[r²SCAN] Zr5Ag0.5Al0.5Sb3 in No. 193, random alloy: ΔH_mix = -3.7 meV/atom, regular solution parameter Ω = -0.131 eV per shared site, net spin moment ms = 0.00 μB/atom, mass density = 7.68 g/cm³, deviation from Vegard's law, (V − V_Vegard)/V_Vegard = 0.0 %
[GFN1-xTB (tight binding)] tetragonal Pd7In in No. 139, uniaxial strain ε = +2% along [100]: volume per atom = 15.9 Å³/atom
[r²SCAN] monoclinic FeCo2Ni3 in No. 11: local magnetic moment on Fe = 2.96 μ_B
[r2SCAN+U] Ra2Cu3O5 in Cmmm: mass density = 7.54 g/cm³, E_hull (compound itself excluded from the hull) = 43 meV/atom
[r2SCAN with HSE06 band edges] orthorhombic BaSiN2 in No. 64, V_N, 8f site at (0, 0.1, 0.42): PL FWHM (300 K, hole capture, initial charge 0) = 0.59 eV
[r2SCAN+rVV10] orthorhombic ordered CsI0.25Cl0.75 in No. 65, neutral V_Cs, at (0.23, 0, 0), Wyckoff 4g, in the Cs-rich regime: formation energy of the unrelaxed defect = 5.34 eV, ΔM_net = 1 μ_B
[r²SCAN] AuCu3-type MgPd3: real permittivity ε′ at 633 nm = -4.8, absorptive part ε2 of the complex permittivity for 633 nm light = 16
[PET-OMat-S+D3(BJ) (machine-learned potential)] SiGeCl4 in Pmn21: min. optical phonon freq. at Γ (imag. as negative) = 14.41 cm-1
[r2SCAN+rVV10] trigonal Cs2RbBr3 in No. 164: ab-plane hole mass = 3.9 mₑ, hole effective mass along [001] = 4.3 mₑ
[r2SCAN's bands fitted to HSE06's (with spin-orbit coupling)] cubic potassium antimonide in No. 225, temperature: 600, bands: hse06, doping: 21: signed HSE06+SOC energy gap of the underlying bands (negative = overlap) = 1.22 eV
[r²SCAN] tetragonal SrIr2Zn2B in No. 123: resistivity–mean free path product along the worst axis = 21.7 ×10⁻¹⁶ Ω m²
[r²SCAN] orthorhombic Ta3V3Rh2 in No. 25: reflectivity for light of wavelength 450 nm = 62 %, reflectivity for light of wavelength 550 nm = 70 %, reflectivity for light of wavelength 633 nm = 68 %, reflectivity for light of wavelength 650 nm = 68 %
[SevenNet-l3i5 (machine-learned potential)] rhombohedral SnP3 (tin triphosphide) in No. 166: ΔEf = -0.03 eV/atom
[r²SCAN] 6H-perovskite Ba3CaSb2O9: NN Sb–O separation = 1.93 Å, NN Ca–O separation = 2.27 Å, NN Ba–O separation = 2.70 Å
[GGA-PBEsol] Hf2V2CN3 in P4/mmm (remark: doubtful): net spin moment = 0.16 μB/atom
[PBEsol+SOC] monoclinic Li8TeSe3O16 in No. 3, neutral V_Li (site 3 of 5), cell size N_atoms = 28 (remark: doubtful: the cell, or its vacuum, may be too small for this result): largest on-site spin moment = 0.411 μ_B